Simulation summary

Formula  Space group  System  Functional  Remark  Result
CrSb3(PO4)6  R3  -  r²SCAN+U  -  heat capacity at 50 K and constant volume 71 J/(mol K); heat capacity at 100 K and constant volume 201 J/(mol K); heat capacity at 200 K and constant volume 408 J/(mol K); heat capacity at 298 K and constant volume 534 J/(mol K); heat capacity at 600 K and constant volume 724 J/(mol K); heat capacity at 1000 K and constant volume 796 J/(mol K)
LaRuC2  Amm2  -  r2SCAN  -  energy above hull (E_hull) 44 meV/atom; crystal binding energy relative to isolated atoms 6.61 eV per atom; density of states at the Fermi energy 0.36 per eV per atom; band value of the electronic specific heat coefficient 3.40 mJ/(mol K²); ρ 7.20 g/cm³
TiPt2Al4  R-3m  (0001)-oriented surface, 13.8 Å thick  PBEsol+DMFT  -  electronic specific heat coefficient Cel/T 15.491 mJ/(mol K²)
amorphous Ti33Bi31Ta24La12 oxide  -  -  r²SCAN+rVV10  a learned potential made the glass  vibrational contribution to the entropy at room temperature 2.69 k_B per atom; zero-point energy (ZPE) 64.1 meV/atom
Ti2TaP6TeO24  R3  -  r²SCAN, harmonic  -  ratio of upper to lower edge energy of the lowest-energy phonon gap with the r2SCAN meta-GGA (taken as 1 if gapless) 1.12; zero-point energy EZP from r2SCAN phonons 93.1 meV/atom; vibrational entropy S_vib at 298 K (r2SCAN) 551 J/(mol K)
Li3Mn3VS8  R-3m  -  r2SCAN  -  energy above hull (E_hull) 33 meV/atom; crystal binding energy relative to isolated atoms 3.96 eV per atom; density of states at the Fermi energy 0.45 per eV per atom; band value of the electronic specific heat coefficient 15.8 mJ/(mol K²); ρ 3.20 g/cm³
Ba2Fe5Ge4  P-1  -  r2SCAN  -  energy above hull (E_hull) 112 meV/atom; crystal binding energy relative to isolated atoms 4.14 eV per atom; density of states at the Fermi energy 0.34 per eV per atom; band value of the electronic specific heat coefficient 8.7 mJ/(mol K²); ρ 6.19 g/cm³
BaLa2CuS4  Cmcm  -  r²SCAN+rVV10  -  energy above hull (E_hull) 116 meV/atom; crystal binding energy relative to isolated atoms 5.49 eV per atom; density of states at the Fermi energy 0.25 per eV per atom; band value of the electronic specific heat coefficient 4.64 mJ/(mol K²); ρ 5.04 g/cm³
PdPt4Ni3  I4/mmm  (110) in-plane biaxial strain of +1%  PBEsol+DMFT  -  electronic specific heat coefficient Cel/T 52.168 mJ/(mol K²)
ScMgCo4B4  P4/mmm  -  r2SCAN  -  energy above hull (E_hull) 21 meV/atom; crystal binding energy relative to isolated atoms 5.32 eV per atom; density of states at the Fermi energy 0.45 per eV per atom; band value of the electronic specific heat coefficient 10.7 mJ/(mol K²); ρ 5.86 g/cm³
Hf2Ta2C3N  Pmmm  -  PET-OMAD-S (machine-learned potential)  -  lowest zone-center optical phonon frequency (negative if imaginary) 108.9 1/cm; average linear CTE at room temperature 5.924 ppm/°C; Grüneisen coefficient at a temperature of 300 K 1.722; Cp(300 K) 151.92 J/(mol K); entropy S at T = 298.15 K 169.28 J/(mol K)
Sr2Hf7O16  R-3  -  r²SCAN, quasi-harmonic to first order, at constant pressure, with the electrons' part, if any  -  CP (r²SCAN, T = 300 K) 490 J/(mol K)